First-principles data

DFT (r2SCAN) run on Ti3Al7 (C2/m) finished: rigidity modulus = 87.2 GPa, Young's modulus of elasticity = 210 GPa, Poisson coefficient = 0.20, ρ = 3.52 g cm⁻³, bulk modulus = 117 GPa, A^U = 0.11
DFT (PBEsol) run on WMo6 (R-3m) finished: minimum optical phonon frequency ω_min at the Γ point (imaginary modes negative) = 153.8 cm-1, phonon-limited in-plane resistivity ρ_ab at 300 K = 5.846 μΩ·cm, ρ_c (phonon-limited, 300 K) = 5.923 μΩ·cm, electron-phonon coupling strength λ = 0.401, conduction-electron mean free path at 300 K = 12.54 nm
DFT (r2SCAN) run on K4ZnO3 (P-1), (011) facet finished: γ_surf = 0.32 J m-2
DFT (r2SCAN) run on Mg2AuAs (Amm2) finished: 44 component of the elastic stiffness tensor in Voigt notation = 12.2 GPa, 55 component of the elastic stiffness tensor in Voigt notation = 45.8 GPa, 66 component of the elastic stiffness tensor in Voigt notation = 31.3 GPa
r2SCAN with spin–orbit coupling run on C12H11NO2S2 (P-1) finished: VB spin splitting = 0.00 meV, valence-band spin-splitting strength α_v = 0.00 eV Å, energy separation of the spin-split conduction bands = 0.00 meV, spin-splitting coefficient α for conduction electrons = 0.00 eV Å
DFT (r2SCAN) run on Ta2MoN3 (P-62m), (10-11) facet, 9.7 Å film finished: theoretical E_g = 0.00 eV
hybrid DFT (HSE06) run on ν-samarium borate finished: optical permittivity ε_opt = 3.29, refraction index = 1.81, birefringence Δn = 0.121, below-gap reflectance = 0.084, electronic dipole polarizability = 6.08 Å³ per formula unit
DFT (r2SCAN) run on SrGa2Al2O7 (C2/c), randomly substituted solid solution finished: average gallium–oxygen nearest-neighbour (NN) separation = 1.84 Å, average aluminum–oxygen nearest-neighbour (NN) separation = 1.77 Å